ScV6Ge6 in P6/mmm by DFT (r2SCAN) -> E above hull 1 meV/atom, cohesion energy 4.72 eV/atom, DOS at E_F 0.23 per eV per atom, γ_band 7.2 mJ/(mol K²), ρ 6.70 g cm⁻³
Ba3SiO in Pnma by r2SCAN+rVV10 -> density at 300 K 4.93 g cm⁻³, static bulk modulus 43 GPa, bulk modulus (0 K) 42 GPa, bulk modulus (300 K) 41 GPa, Cp at 300 K 121.0 J/(mol K), specific heat (300 K) 0.266 kJ/(kg K)
Mg2Sc2Co in I4/mmm, at 8 GPa by PBEsol+DMFT -> electronic specific heat coefficient 11.600 mJ/(mol K²)
stoichiometric AuAl by DFT (r2SCAN) -> relative formation volume ΔV_f/V_elements 2.63 %, enthalpy of formation -78.0 kJ/mol, formation energy relative to competing phases -0.76 kJ/mol
ScTaCN in P4/nmm by a learned potential, harmonic, on a structure that the potential relaxed and DFT didn't -> ω_upper/ω_lower of the lowest phonon gap (MLIP, 1 if none) 1.06, ZPE (MLIP) 73.4 meV/atom, MLIP vibrational entropy S_vib at 298 K 67.2 J/(mol K)
Ti2InC in R-3m by DFT (r2SCAN) -> E above hull 29 meV/atom, cohesion energy 5.61 eV/atom, DOS at E_F 0.32 per eV per atom, γ_band 3.04 mJ/(mol K²), ρ 6.15 g cm⁻³; vs measured: Ti2InC (P63/mmc): density = 6.2 g/cm³ (theoretical density from lattice parameters)
VSeS in R-3m, using the TaSeS cell parameters by PBEsol+DMFT -> electronic specific heat coefficient 16.938 mJ/(mol K²)
Ba3Zn4Ge4 in Immm by DFT (r2SCAN) -> E above hull 9 meV/atom, cohesion energy 3.02 eV/atom, DOS at E_F 0.22 per eV per atom, γ_band 5.6 mJ/(mol K²), ρ 5.89 g cm⁻³
Gd2YN3 in P-3m1 by DFT (r2SCAN) -> E above hull 3 meV/atom, cohesion energy 6.26 eV/atom, DOS at E_F 0.016 per eV per atom, γ_band 0.24 mJ/(mol K²), ρ 8.14 g cm⁻³
MgRh2PdB in P4/mmm by PBEsol+DMFT -> electronic specific heat coefficient 12.400 mJ/(mol K²)
Ir2Co2NiAl5(110) surface in P2/m, 5.3 Å thick by PBEsol+DMFT -> electronic specific heat coefficient 20.26 mJ/(mol K²)
Ni2PdSi2 in C2/m by DFT (r2SCAN) -> E above hull 97 meV/atom, cohesion energy 5.03 eV/atom, DOS at E_F 0.28 per eV per atom, γ_band 3.35 mJ/(mol K²), ρ 7.63 g cm⁻³
Ba2SrCaSb2O in Immm by r2SCAN+rVV10 -> 50 K vibrational entropy 44.1 J/(mol K), 100 K vibrational entropy 117.6 J/(mol K), 200 K vibrational entropy 219.8 J/(mol K), 298 K vibrational entropy 284.9 J/(mol K), 600 K vibrational entropy 404.6 J/(mol K), 1000 K vibrational entropy 493.5 J/(mol K)
WPd4Pt in P2/m by DFT (r2SCAN) -> E above hull 75 meV/atom, cohesion energy 5.10 eV/atom, DOS at E_F 0.72 per eV per atom, γ_band 10.14 mJ/(mol K²), ρ 14.84 g cm⁻³, DFT+SOC formation energy -0.086 eV/atom
Zr3Pd4Ge4 in Immm by DFT (r2SCAN) -> E above hull 51 meV/atom, cohesion energy 5.26 eV/atom, DOS at E_F 0.22 per eV per atom, γ_band 5.7 mJ/(mol K²), ρ 8.77 g cm⁻³
SrAg(SeO3)2 in C2/c by DFT (r2SCAN) -> 50 K vibrational entropy 32 J/(mol K), 100 K vibrational entropy 89 J/(mol K), 200 K vibrational entropy 184 J/(mol K), 298 K vibrational entropy 256 J/(mol K), 600 K vibrational entropy 408 J/(mol K), 1000 K vibrational entropy 530 J/(mol K)